Cd4SeS3 (R3m); r2SCAN+rVV10; percent change of axes for 1 percent of volume (a) 0.34; percent change of axes for 1 percent of volume (c) 0.33
YCrOTe$_2$ (C2/m), at 600 K; DFT (r2SCAN); cubic forces at classical thermal displacements percent of harmonic 26; four phonon percent of heat carrying phonons scattering 12; tunnelling percent of conductivity 11
NaFeSb$_2$O$_6$ (R3), on the lattice of NaFeBi2O6; DFT (PBEsol); largest spin moment on one atom 3.933 μB
BaZnF$_4$ (Cmc2$_1$), holes; r2SCAN + SOC; highest power factor over relaxation time (300 K) 30 ×10¹⁰ W/(m K² s); highest power factor over relaxation time (600 K) 39 ×10¹⁰ W/(m K² s); highest power factor over relaxation time (900 K) 41 ×10¹⁰ W/(m K² s)
Ti$_6$C$_3$ON$_2$ (C2/m); DFT (r2SCAN); shear modulus 192 GPa; Young's modulus 465 GPa; Poisson ratio 0.21; density 5.16 g/cm³; hydrostatic bulk modulus 268 GPa; universal anisotropy index 0.01
CsHo(SeO$_4$)$_2$ (P-3); DFT (r2SCAN); hole mass (in the ab plane) 8.1 m_e; hole mass (along c) 16 m_e
Zn$_3$Al$_{13}$ (Amm2); DFT (r2SCAN); nearest neighbours (Al–Al) 2.79 Å; nearest neighbours (Zn–Al) 2.80 Å
C10H18O5 (C2); r2SCAN+rVV10; energy above hull 179 meV/atom; cohesive energy 4.43 eV/atom; density 1.40 g/cm³
In$_2$SnO$_5$ (Cmcm); r2SCAN + SOC; valence spin splitting 0.00 meV; valence spin splitting coefficient α 0.00 eV Å; conduction spin splitting 0.00 meV; conduction spin splitting coefficient α 0.00 eV Å
Y$_2$CuFeO$_6$(1 0 -1) slab (P2$_1$/c), terminated by 2 O, with O beneath; r2SCAN+U; moment within spheres of topmost atoms (Cu) 0.18 μB; moment within spheres of topmost atoms (Fe) 3.66 μB
CaRh$_3$Ga$_2$ (P6/mmm); DFT (r2SCAN); density 7.91 g/cm³; energy above competing phases 3 meV/atom; cohesive energy 4.71 eV/atom; states at Fermi level 0.50 per eV per atom
Rb$_3$LaBi$_2$Te$_6$ (C2/m); r2SCAN+rVV10; quadrupole coupling size (Bi) 36.3 MHz; highest NQR line (Bi) 6.06 MHz